Formula, Space group, System, Theory, Result
PtTe, P3̄m1, spin-orbit: if heavy, "the Boltzmann equation for a metal (on r2SCAN's electron-phonon coupling, with PBEsol's spin-orbit correction)", "intrinsic (phonon-limited) resistivity ρe-ph at T = 300 K (r²SCAN plus SOC correction, if any) 29.00 micro-ohm cm; phonon-limited resistivity along the most conductive direction at 300 K 20.24 micro-ohm cm; ρ_max/ρ_min over crystal directions 10.63; electron λ_mfp (300 K, r2SCAN, any SOC correction applied) 5.8 nm; r2SCAN Drude scattering time τ of electrons at 300 K, including any SOC correction 10.0 fs; r2SCAN resistivity of a square wire of width 8 nm at 300 K, including any spin-orbit correction 29.2 micro-ohm cm"
CuMg₄Rh, P6₂22, spin-orbit: if heavy, "phonons alone in r2SCAN, at 300 K", "intrinsic (phonon-limited) resistivity ρe-ph at T = 300 K (r²SCAN plus SOC correction, if any) 20.56 micro-ohm cm; electron λ_mfp (300 K, r2SCAN, any SOC correction applied) 9.0 nm"
Hf₂N₃Sc, P3̄m1, spin-orbit: if heavy, "the Boltzmann equation for a metal (on r2SCAN's electron-phonon coupling, with PBEsol's spin-orbit correction)", "intrinsic (phonon-limited) resistivity ρe-ph at T = 300 K (r²SCAN plus SOC correction, if any) 15.09 micro-ohm cm; r2SCAN electron-phonon resistivity at 300 K in the lowest-resistivity direction, including any SOC correction 14.48 micro-ohm cm; ratio of worst-direction to best-direction resistivity in r2SCAN, after any SOC correction 1.14; electron λ_mfp (300 K, r2SCAN, any SOC correction applied) 6.7 nm; r2SCAN Drude scattering time τ of electrons at 300 K, including any SOC correction 6.5 fs; r2SCAN resistivity of a square wire of width 8 nm at 300 K, including any spin-orbit correction 24.9 micro-ohm cm"